{"compound": "rhombohedral TiAc2P2N6", "space_group": "R-3m, No. 166", "method": "DFT (r2SCAN)", "⟨q_Bader⟩(Ac) [e]": 2.15, "⟨q_Bader⟩(Ti) [e]": 2.21, "⟨q_Bader⟩(P) [e]": 2.75, "⟨q_Bader⟩(N) [e]": -2.00}